{"formula": "HfRuCoGa", "sg": "F-43m", "xc": "PET-OMat-S (machine-learned potential)", "unit cell volume (16 atoms) [Å³]": 233.1, "volume per atom [Å³]": 14.57}
{"formula": "NiAuSn2", "sg": "P-3m1", "xc": "LDA", "unit cell volume [Å³]": 75.08, "number of atoms in the cell": 4}